Calculated properties

compound; space group; case; theory; result
CrTiAsO6; P-31c; -; r2SCAN+U; "second-order elastic constant C11 412 GPa; second-order elastic constant C12 167 GPa; second-order elastic constant C13 126 GPa; second-order elastic constant C33 281 GPa; second-order elastic constant C44 130 GPa; second-order elastic constant C15 12.0 GPa"
Cr2MnSnN; P4/mmm; -; DFT (r2SCAN); Fermi-level density of states g(E_F) in the presence of SOC 0.41 per eV per atom
B4 Bi2 O10 Sr1; P-1; holes; r2SCAN with spin–orbit coupling; "thermoelectric power (TEP) at 600 K with doping of 1e+18 per cubic centimetre 740 μV K⁻¹; thermoelectric power (TEP) at 600 K with doping of 1e+19 per cubic centimetre 542 μV K⁻¹; thermoelectric power (TEP) at 600 K with doping of 1e+20 per cubic centimetre 343 μV K⁻¹; thermoelectric power (TEP) at 600 K with doping of 1e+21 per cubic centimetre 138 μV K⁻¹"
ZrWMo2Si8; P4/mmm; -; PET-OMat-S (machine-learned potential); lowest zone-center optical phonon frequency (negative if imaginary) 93.30 1/cm
MoSi2(101) (molybdenum disilicide type)/Ni(001) interface; -; -; r2SCAN+rVV10; interfacial spacing d 1.38 Å
Al1 Ca1 Cu2; R-3m; -; DFT (PBEsol); Debye temperature (elastic) 353.7 K
Co1 P2 Ru1; P21/m; -; DFT (r2SCAN); second-order elastic constant C46 -20.4 GPa
Fe1 Ir1 Rh1 W1; I-4m2; -; r2SCAN with spin–orbit coupling; "MAE per unit volume 2.64 MJ/m³; magnetic anisotropy energy (MAE) 0.92 meV per magnetic atom; magnetic anisotropy field H_K 11 T; dimensionless magnetic hardness (κ) 3.12; upper bound on (BH)_max 68 kJ/m³; magnetic polarization J (spin only) 0.58 T"
C2 Ta1 Ti1; R3m; -; SevenNet-0 (machine-learned potential); atomic volume 10.9 Å³ per atom
Er1 Zn3; Pnma; -; DFT (r2SCAN); "reflectivity at 450 nm 55 %; reflectivity at 550 nm 55 %; reflectivity at 633 nm 57 %; reflectivity at 650 nm 58 %"
ordered Ba0.75Sr0.25; P-6m2; -; DFT (r2SCAN); "electron occupation of the 5p subshell per barium atom 6.0; occupied Ba 5p band centre relative to E_F -14.66 eV"
MnP-type ZrTe; Pnma; -; DFT (r2SCAN); "real permittivity ε′ at 633 nm 6.3; dielectric loss factor ε″ at 633 nm wavelength 15"